Calculations on russellite Bi₂WO₆ with PBE+U yield a volume of the unit cell (36 atoms) of 525.6 Å³ and a volume per atom of 14.60 Å³.
Calculations on TaAl₂Cu (space group P4/mmm, #123) with LDA yield a volume of the unit cell (Z = 1) of 56.61 Å³.
Calculations on ThRh3C (space group Pm-3m) with r²SCAN yield a volume of the unit cell of 76.40 Å³ and a number of atoms in the cell of 5.
With PET-OMat-S (machine-learned potential), we obtain for MnGa₂BiO₈ (space group Cmmm, #65) a volume of the unit cell (Z = 2) of 271.2 Å³.
Calculations on CsBaBi (space group P4/nmm, #129) with r²SCAN yield a volume of the unit cell (Z = 2) of 334.4 Å³.
With r²SCAN, we obtain for TmSc₃O₆ (space group R3, #146) a volume of the unit cell (hexagonal axes, Z = 3) of 363.9 Å³.
Calculations on alabandite (MnS) with r²SCAN yield a volume of the unit cell (Z = 4) of 138.0 Å³ and a volume per atom of 17.25 Å³.
With RPBE, we obtain for fcc Ca (space group Fm-3m) a volume of the unit cell of 169.5 Å³ and a number of atoms in the cell of 4.
Calculations on Nb2Co3Al (space group P63/mmc) with r2SCAN+rVV10 yield a volume of the unit cell (Z = 2) of 155.0 Å³.
Calculations on KLiS (space group P6̄m2, #187) with WC yield a volume of the unit cell (Z = 1) of 68.17 Å³.
Calculations on Al₁₁O₁₅N (space group Cm, #8) with r2SCAN+rVV10 yield a volume of the unit cell (54 atoms) of 493.6 Å³.
Calculations on Sc₂GeTe₄ (space group P1̄, #2) with PET-OMAD-S (machine-learned potential) yield a volume of the unit cell of 199.9 Å³ and a number of formula units Z of 1.
With r²SCAN, we obtain for Rb₄SrCd₄O₇ (space group C2/c, #15) a volume of the unit cell (Z = 4) of 1241 Å³ and a volume per atom of 19.39 Å³.
With r²SCAN, we obtain for NaAuSO₄ (space group C2/c, #15) a volume of the unit cell (Z = 4) of 406.6 Å³ and a volume per atom of 14.52 Å³.
Calculations on K₂HgSnSe₄ (space group I4̄2m, #121) with HSE yield a volume of the unit cell of 473.6 Å³, a number of atoms in the cell of 16 and a volume per atom of 29.60 Å³.
Calculations on CuCrSnS₄ (space group Imma, #74) with PET-OMat-S (machine-learned potential) yield a volume of the unit cell of 536.6 Å³ and a number of formula units Z of 4.
Calculations on CoTi (space group Pm-3m) with GGA-PBE yield a volume of the unit cell (2 atoms) of 26.19 Å³ and a volume per atom of 13.10 Å³.
Calculations on Rh₃Ni₃Ru₂Al₈ (space group P4/mmm, #123) with PET-OMat-S (machine-learned potential) yield a volume of the unit cell of 207.9 Å³ and a number of atoms in the cell of 16.
With BEEF-vdW, we obtain for Li₂MgIn (space group Fm3̄m, #225) a volume of the unit cell of 303.5 Å³ and a number of formula units Z of 4.
Calculations on AuAlO₂ (space group P3m1, #156) with MACE-MPA-0 (machine-learned potential) yield a volume of the unit cell (4 atoms) of 54.48 Å³.
Calculations on BaMnO₃ (space group P6₃mc, #186) with r2SCAN+U yield a volume of the unit cell of 136.9 Å³ and a number of formula units Z of 2.
Calculations on ordered CoSbTe₀.₂₅S₀.₇₅ (space group P1, #1) with r²SCAN yield a volume of the unit cell of 216.5 Å³, a number of atoms in the cell of 12 and a volume per atom of 18.04 Å³.
With GGA-PBE, we obtain for B1 GaAs a volume of the unit cell of 157.0 Å³ and a number of atoms in the cell of 8.
With MACE-MPA-0 (machine-learned potential), we obtain for rhombohedral Sb (space group R3̄m, #166) (remark: doubtful: it relaxed to a cell whose proportions differ from the given one's by over 8%) a volume of the unit cell (hexagonal axes, 6 atoms) of 194.2 Å³ and a volume per atom of 32.37 Å³.